{"compound": "Sr₂MgSe₃", "space_group": "Cmc2₁, #36", "system": "(110) surface plane", "method": "r2SCAN+rVV10", "surface energy [J/m²]": 0.6}
{"compound": "Sr2NiPt5Ga8", "space_group": "I4/mmm", "system": "close pair", "method": "GGA-PBEsol", "interaction energy of the pair (negative for attraction) [eV]": 0.192}
{"compound": "La₃FeSi₃", "space_group": "C2/m, #12", "method": "r²SCAN", "states at the Fermi level [per eV per atom]": 0.49}
{"compound": "Cs₂SnO₂", "space_group": "P1̄, #2", "method": "r²SCAN", "mean electron effective mass [electron masses]": 0.80}
{"compound": "Sr2Zn3In4Al", "space_group": "P-4m2", "method": "r²SCAN", "mean Bader basin volume (Sr) [Å³]": 20.6, "mean Bader basin volume (Zn) [Å³]": 21.5, "mean Bader basin volume (In) [Å³]": 29.0, "mean Bader basin volume (Al) [Å³]": 18.5}
{"compound": "SrTiN₂(001) covered by Rh(100)", "method": "r2SCAN+rVV10 with HSE06 band edges", "remark": "this method failed a lab check: a barrier's change between two metals on one substrate", "electron barrier [eV]": 0.305, "hole barrier [eV]": 1.61}
{"compound": "Bi₂O₂Te", "space_group": "I4/mmm, #139", "system": "-1.6% (110) biaxial strain", "method": "r²SCAN", "strain normal to the (110) plane [%]": 0.980}
{"compound": "Ag₂CdSnS₄", "space_group": "Pm, #6", "method": "r2SCAN+rVV10", "remark": "may be too low, without LO-TO splitting", "highest phonon frequency [cm-1]": 370}
{"compound": "Cs₂VF₄", "space_group": "I4/mmm, #139", "method": "GGA-PBEsol", "remark": "not the ground state", "largest spin moment on one atom [μB]": 2.338}
{"compound": "Fr₄ReN₃", "space_group": "C2/c, #15", "method": "r2SCAN+rVV10", "energy above hull [meV/atom]": 0.0, "density [g/cm³]": 7.62, "formation energy with spin-orbit coupling [eV/atom]": -0.317}
{"compound": "RbLi₂YCl₆", "space_group": "R3̄, #148", "system": "P = 2 GPa", "method": "r²SCAN", "lattice constant a [Å]": 6.398, "lattice constant c [Å]": 22.47, "density [g/cm³]": 2.508, "mean distance to the nearest neighbour [Å]": 2.561, "shortest distance from Rb to its first shell of neighbours [Å]": 3.150, "longest distance from Rb to its first shell of neighbours [Å]": 3.150}
{"compound": "CrAlF6", "space_group": "P4/mmm", "system": "P4/mmm order with 67% unlike pairs", "method": "HISS", "largest spin moment on one atom [μB]": 2.550}